Calculations on MnInTeO6 [Pc] with r2SCAN+U yield an E<sub>f</sub> of -1.64 eV per atom. With HSE, we obtain for RuBrCl<sub>5</sub> [C2/c, No. 15] a calculated monolayer band gap of 1.99 eV. Calculations on half-Heusler HfOsTe with r2SCAN+rVV10 yield a mean atomic volume of 20.6 Å3/atom. Calculations on half-Heusler lithium zinc phosphide with HSE yield a high-frequency dielectric constant of 8.32, a refractive index n of 2.89, a Δn of 0.000, an optical reflectivity at photon energies below E<sub>g</sub> of 0.235 and an electronic polarizability of 7.86 Å³ per formula unit. Calculations on Zr<sub>6</sub>RhCu<sub>5</sub> [Cmmm, No. 65] with r²SCAN yield a total magnetic moment per atom of 0.22 μB per atom. Calculations on Tb<sub>5</sub>Au<sub>2</sub>Sb [I4/mcm, No. 140] with r²SCAN yield a R at λ = 450 nm of 39 %, a R at λ = 550 nm of 47 %, a R at λ = 633 nm of 51 % and a R at λ = 650 nm of 53 %. Calculations on Na<sub>3</sub>Y(CO<sub>3</sub>)<sub>3</sub> [Ama2, No. 40] (at T = 300 K) with r²SCAN yield a phonon frequency below which 50% of the heat is carried of 51 cm-1. Calculations on AuCu<sub>6</sub>Zn [P4/mmm, No. 123] with HSE yield a DOS within ~0.2 eV of E<sub>F</sub> of 0.201 states/eV per atom.